Calculated properties

compound, symmetry, method, remark, result
Cd₂SSe, "Fddd, orthorhombic", PBEsol, doubtful: it relaxed to a cell whose proportions differ from the given one's by over 8%, conventional cell volume 674.1 Å³; number of formula units Z 8
Mo4Si3Ge, C2/m, PET-MAD-S 1.6 (machine-learned potential), -, conventional cell volume 236.8 Å³; number of formula units Z 2
CsKGa₂S₄, "I422, tetragonal", PET-OMAD-S (machine-learned potential), -, conventional cell volume (16 atoms) 399.7 Å³; volume per atom 24.98 Å³
WP, "P6̄m2, hexagonal", r2SCAN, -, conventional cell volume 28.92 Å³; number of atoms in the cell 2
C5H6N4S, P21, r2SCAN+D3(BJ), -, conventional cell volume 664.2 Å³; number of formula units Z 4
V2NbN3, P-6, SevenNet-0 (machine-learned potential), -, conventional cell volume 62.53 Å³; number of formula units Z 1; volume per atom 10.42 Å³
SnAs, I4mm, r2SCAN, -, conventional cell volume (4 atoms) 99.77 Å³; volume per atom 24.94 Å³
scheelite-type NdAsO₄, -, r2SCAN, -, conventional cell volume 305.0 Å³; number of formula units Z 4